Calculations on B1 caesium fluoride with r²SCAN with spin–orbit coupling yield a spin-orbit split-off energy of 0.19 eV, a magnitude of the valence-band spin splitting of 0.00 meV, a spin-splitting parameter α of the valence band of 0.00 eV Å, a conduction band spin-splitting energy of 0.00 meV and a k-linear conduction-band spin-splitting coefficient of 0.00 eV Å.
With r²SCAN with spin–orbit coupling, we obtain for Y2Te3 (yttrium sesquitelluride) (space group R-3) a spin-orbit split-off energy of 0.91 eV, a magnitude of the valence-band spin splitting of 0.00 meV, a spin-splitting parameter α of the valence band of 0.00 eV Å, a conduction band spin-splitting energy of 0.00 meV and a k-linear conduction-band spin-splitting coefficient of 0.00 eV Å.
With r²SCAN with spin–orbit coupling, we obtain for Y2LaNa3Se6 (space group C2/m) a spin-orbit split-off energy of 0.40 eV, a magnitude of the valence-band spin splitting of 0.00 meV, a spin-splitting parameter α of the valence band of 0.00 eV Å, a conduction band spin-splitting energy of 0.00 meV and a k-linear conduction-band spin-splitting coefficient of 0.00 eV Å.